Formula & Symmetry & Method & Permittivity at 633 nm (ε1) & Permittivity at 633 nm (ε2) \\
\hline
Ag2Au3Ga & C2/c & DFT-r2SCAN & -20 & 8.2 \\
AgAu5Zn3 & P63/mcm & DFT-r2SCAN & -17 & 8.4 \\
La2AgGa3 & Fmmm & DFT-r2SCAN & 1.8 & 15 \\
orthorhombic Ti2RhIr5 & Amm2, no. 38 & DFT-r2SCAN & 16 & 34 \\
trigonal CaLa & P-3m1, no. 164 & DFT-r2SCAN & -7.9 & 17 \\
tetragonal LaMg2Sn & P4/mmm, no. 123 & DFT-r2SCAN & -5.6 & 27 \\
cubic V6SnSb & Pm-3, no. 200 & DFT-r2SCAN & -3.1 & 31 \\
SrAu2Ge & Cmcm & DFT-r2SCAN & 5.5 & 17 \\
tetragonal Ba2Rh4BiSb3 & P-4m2, no. 115 & DFT-r2SCAN & -1.8 & 11 \\
tetragonal W2NiB2 & P4/mbm, no. 127 & DFT-r2SCAN & 1.9 & 27 \\
tetragonal La2GaSb4 & P-4m2, no. 115 & r2SCAN+rVV10 & 10 & 14 \\
hexagonal Y2ZnIn3 & P6_3/mmc, no. 194 & DFT-r2SCAN & 5.8 & 22 \\
Ba2Au5Ga2 & P4/mmm & DFT-r2SCAN & -2.3 & 11 \\
cubic NdPd3S4 & Pm-3n, no. 223 & DFT-r2SCAN & 8.4 & 16 \\
Y3Pd8Zn & R3m & DFT-r2SCAN & 3.7 & 22 \\
tetragonal Y2Ni4AsP3 & P-4m2, no. 115 & DFT-r2SCAN & 3.2 & 16 \\
tetragonal Pd2ZnAl4 & P4/mmm, no. 123 & DFT-r2SCAN & 0.94 & 16 \\
Ti3CSe & Cmcm & DFT-r2SCAN & -2.1 & 18 \\
MnFe2Rh & I-4m2 & DFT-r2SCAN & -0.62 & 30 \\
Ni3Zn2Ga2 & R-3m & DFT-r2SCAN & -10 & 13 \\
tetragonal Hf2CrZn & P4/mmm, no. 123 & DFT-r2SCAN & 8.5 & 22 \\
cubic TiCuAgZn & F-43m, no. 216 & DFT-r2SCAN & -0.55 & 15 \\
cubic SrYMg4 & F-43m, no. 216 & DFT-r2SCAN & -7.8 & 5.8 \\
orthorhombic CaAg2 & Imma, no. 74 & DFT-r2SCAN & -14 & 15 \\
BaPd6Sb4 & P-6m2 & DFT-r2SCAN & -5.3 & 11 \\
hexagonal Ba5Rh3 & P6_3/mcm, no. 193 & DFT-r2SCAN & 0.26 & 17 \\
hexagonal CaMgRh & P-62m, no. 189 & DFT-r2SCAN & -6.3 & 14 \\
rhombohedral Pd4ZnAl3 & R-3m, no. 166 & DFT-r2SCAN & -8.9 & 2.1 \\
orthorhombic CaRh5As2 & Immm, no. 71 & DFT-r2SCAN & -4.7 & 21 \\
monoclinic Sr6RhAu & C2/m, no. 12 & r2SCAN+rVV10 & -6.8 & 8.6 \\
TaCo9Al2 & P4/mmm & DFT-r2SCAN & -0.75 & 25 \\
Ca3Mg2 & P4/mbm & DFT-r2SCAN & -10 & 3.4 \\